Calculations on hexagonal KAs4O6N3 (space group No. 191) with DFT (r2SCAN) yield a vibrational entropy (50 K) of 45 J/(mol K), a vibrational entropy (100 K) of 122 J/(mol K), a vibrational entropy (200 K) of 246 J/(mol K), a vibrational entropy (298 K) of 342 J/(mol K), a vibrational entropy (600 K) of 545 J/(mol K) and a vibrational entropy (1000 K) of 710 J/(mol K).
With DFT (PBEsol), we obtain for α-rhombohedral B (under 2.5 GPa pressure) an entropy at 298.15 K of 5.181 J/(mol K). When B (phase not stated) at ambient pressure is measured, the standard entropy is 5.834 J/(mol K) (298.15 K).